First-principles data

Formula & Symmetry & Functional & Result \\
\hline
V2CaRb2O7 & P21/c & r²SCAN & unit cell volume (Z = 4) 829.0 Å³ \\
GeTiO4 & Cmmm & rigid-ion Morse (force field) & unit cell volume 119.1 Å³; number of formula units Z 2; volume per atom 9.924 Å³ \\
K2AgAsSeS3 & Cm & GGA-PBEsol & unit cell volume 422.2 Å³; number of formula units Z 2 \\
LaTcRh2Si2 & Cmmm & r²SCAN & unit cell volume 201.7 Å³; number of atoms in the cell 12; volume per atom 16.81 Å³ \\
Be2Ni4CrV & P4/mmm & r²SCAN & unit cell volume 80.96 Å³; number of formula units Z 1 \\
CuZnRh3Lu3Mg & Pm & r²SCAN & unit cell volume 163.6 Å³; number of formula units Z 1 \\
HfSnS4 & Imma & PET-MAD-S 1.6 (machine-learned potential) & unit cell volume (Z = 4) 562.7 Å³ \\
diaspore (aluminum oxyhydroxide) & Pnma & MS2 & unit cell volume (16 atoms) 118.4 Å³; volume per atom 7.400 Å³ \\
Zn2Cd2PSe2Br & P1 & r²SCAN+rVV10 & unit cell volume (8 atoms) 203.7 Å³ \\
columbite-type tin dioxide & - & MACE-MPA-0+D3(BJ) (machine-learned potential) & unit cell volume (Z = 4) 145.0 Å³ \\
Ga4AsSb3 & R3m & LDA & unit cell volume (hexagonal axes) 633.8 Å³; number of formula units Z 3 \\
GdMgCu & P-62m & r²SCAN & unit cell volume (9 atoms) 195.2 Å³ \\
Li2SiSe3 & Cc & PET-OMat-S+D3(BJ) (machine-learned potential) & unit cell volume 524.7 Å³; number of atoms in the cell 24 \\
Sn3EuI8 & R-3m & r²SCAN+rVV10 & unit cell volume (hexagonal axes, 36 atoms) 1488 Å³; volume per atom 41.34 Å³ \\
GaCo2O3F & Pnma & PBE+U & unit cell volume 332.4 Å³; number of formula units Z 4 \\
Rb4Al3InGa2 & Imm2 & PET-OMat-S (machine-learned potential) & unit cell volume 661.2 Å³; number of atoms in the cell 20 \\
Pb3B3O10N & Pnma & revTPSS & unit cell volume (Z = 4) 942.5 Å³ \\
SnAg2Se3 & Fdd2 & r²SCAN+rVV10 & unit cell volume 2523 Å³; number of atoms in the cell 96 \\
TaOS & Pmn21 & GGA-PBE & unit cell volume (Z = 2) 94.77 Å³ \\
ZnHf & Pm-3m & r²SCAN+rVV10 & unit cell volume (2 atoms) 34.86 Å³ \\
VMoO5 & P4/n & HSE06+D3 & unit cell volume (14 atoms) 182.3 Å³ \\
silver sulfide & Fm-3m & LDA & unit cell volume 218.0 Å³; number of formula units Z 4; volume per atom 18.17 Å³ \\
SnHgCu2Se4 & Amm2 & r²SCAN & unit cell volume 398.4 Å³; number of atoms in the cell 16; volume per atom 24.90 Å³ \\
Fr2MnCdBrCl5 & Cm & r²SCAN & unit cell volume (Z = 2) 631.5 Å³; volume per atom 31.58 Å³ \\